Calculations on ordered HgI₀.₅Br₁.₅ (Pmm2) with r2SCAN+rVV10 shifted to the HSE06 gap yield a calculated absorption onset energy minus bandgap of 0.18 eV, a direct-transition absorption onset at α = 10 × 10⁴ cm⁻¹ of 3.09 eV, a direct contribution to the absorption coefficient at 589 nm of 0.86 per μm and a photovoltaic efficiency limit of a 0.5 μm film from direct optical transitions of 19.5 %. With r2SCAN, we obtain for BaGaAlO₄ (C2) a hole effective mass m_h* at 17° from [100] of 1.9 mₑ, a hole effective mass at 17° from the normal to the ab plane of 3.9 mₑ and a hole effective mass along the b axis of 11 mₑ.